Computed values

According to r2SCAN+rVV10, monoclinic CaZrCl6 (calcium zirconium chloride) (C2/m, No. 12) has a dNN(Zr–Cl) of 2.46 Å and a dNN(Ca–Cl) of 2.72 Å.
According to r2SCAN+rVV10, monoclinic ZrSe3(101) on top of tetragonal CdGeAs2(100) has a work of separation (WoS) of 0.40 J/m^2, a smallest cross-interface atomic separation of 2.43 Å and an interface dipole barrier of 0.16 eV.
According to MACE-MPA-0 (machine-learned potential), Fe4CoNi3 (P4mm) (+2% biaxial strain in the (100) plane) has a mean atomic volume of 11.8 Å3/atom.
According to r2SCAN, hexagonal Hf4AuC2S (P-6m2, No. 187) has a magnetization of 0.034 T and a spin polarization P at the Fermi energy of 0.0 %.
At the r2SCAN level, the La 3d core level of La2Zr2O7 (Fd-3m) (reference: fcc lanthanum, in space group 225) shows an initial-state contribution to the core-level shift of -3.50 eV.
According to r2SCAN, orthorhombic intermetallic Tm2FeCo2 (Immm, No. 71) has a bulk modulus of 102 GPa.
At the r2SCAN+U level, Ca2NiAsO6 (P21/m) shows a density-of-states mass of conduction electrons of 5.4 m_e, an effective density of states for electrons at T = 300 K of 3.2e+20 cm^-3, an energy difference from the first conduction band to the next with the same spin of 1.01 eV, a mh* of 5.6 m_e, a hole DOS effective mass of 9.1 m_e and an effective density of states in the valence band at 300 K of 6.8e+20 cm^-3.
At the r2SCAN level, cubic intermetallic BaMg5 (F-43m, No. 216) shows an unscreened free-electron (Drude) plasma energy of 4.64 eV, an energy of the lowest-lying plasmon of 9.59 eV, a Q_LSP (−ε′/ε″) at 633 nm of 1.6, a solar energy absorption of an opaque layer of 22 %, a daylight transmittance of a 10 nm film of 29 % and an avg. Im ε_inter for λ from 800 to 2500 nm of 49.
According to r2SCAN with HSE06 band edges, Fe at the Ge position in trigonal BaGe4O9 (P321, No. 150) (site 1a: 0 0 0) (remark: further charges may be stable) has a zero-phonon line for electron capture in charge state +1 of 3.29 eV, a Franck–Condon shift for electron capture at charge +1 of 0.71 eV, a mean phonon energy Eph for capture of an electron by the +1 charge state of 80 meV, a HR factor S, lower limit (e⁻ capture, charge state +1) of 8.9 and a vertical emission energy for radiative electron capture by the +1 state of 2.58 eV.
At the r2SCAN+SOC level, p-type carriers in hexagonal NaHg2O2I (P6222, No. 180) shows a S at carrier concentration 1e+18 cm⁻³ and T = 300 K of 636 uV/K, a S at carrier concentration 1e+19 cm⁻³ and T = 300 K of 438 uV/K, a S at carrier concentration 1e+20 cm⁻³ and T = 300 K of 242 uV/K and a S at carrier concentration 1e+21 cm⁻³ and T = 300 K of 61 uV/K.
At the r2SCAN+SOC level, monoclinic AsP3 (Cm, No. 8) (remark: The undoped crystal's own electrons and holes change the coefficient by 10 μV/K or more up to 10¹⁹ per cm³ at 300 K, up to 10²⁰ at 600 K and up to 10²⁰ at 900 K, and the second set's often at heavier doping and lower temperature too. Those values, of which some even have their sign reversed, hang on the gap, and on giving electrons and holes the same relaxation time. r2SCAN usually makes a gap too narrow. HSE06 gives these bands a gap of 0.55 eV) shows a relaxation-time-normalized electrical conductivity of the undoped crystal at 300 K of 0.19 ×10¹⁸ per Ω m s, a relaxation-time-normalized electrical conductivity of the undoped crystal at 600 K of 2.5 ×10¹⁸ per Ω m s and a relaxation-time-normalized electrical conductivity of the undoped crystal at 900 K of 7.3 ×10¹⁸ per Ω m s.
At the r2SCAN level, cubic CaSc2O4 (calcium scandium oxide) (Fd-3m, No. 227) (600 K) shows a κL of 6.5 W/m·K, an isotopically pure lattice thermal conductivity of 6.5 W/m·K, a lattice contribution to the thermal conductivity with 100 nm grains of 4.9 W/m·K, a lattice thermal diffusivity of 2.2 mm²/s, a constant-volume heat capacity of 2.91 MJ/(m³ K) and an anharmonic phonon line width in % of frequency (heat-capacity-weighted average) of 4.1.
According to r2SCAN, Gd4RuCd (F-43m) has a single-crystal elastic constant C11 of 93.7 GPa, a single-crystal elastic constant C12 of 38.4 GPa and a single-crystal elastic constant C44 of 23.2 GPa.
At the r2SCAN level, Li6MgPb2 (P-3m1) shows a per-atom electron population of the occupied Pb(6s) states of 1.7, a centre of gravity of the occupied Pb 6s states with respect to the Fermi energy of -8.84 eV, a per-atom electron population of the occupied Pb(6p) states of 4.2 and a centre of gravity of the occupied Pb 6p states with respect to the Fermi energy of -1.99 eV.
At the r2SCAN+U level, orthorhombic MnSc2UO8 (manganese scandium uranium oxide) (Cmmm, No. 65) shows a dNN(Mn–O) of 1.90 Å, a dNN(U–O) of 2.02 Å and a dNN(Sc–O) of 2.03 Å.
According to r2SCAN, hexagonal intermetallic Nb2CuAl3 (P63/mmc, No. 194) has a cell length a of 5.125 Å and a cell parameter along the c axis of 7.958 Å.